HSE predicts that FePt3Ni2 (P1) (P1 order) (remark: doubtful: it includes the strain energy of another functional's geometry) has an energy relative to the C2/m ordering of -17.07 meV atom⁻¹.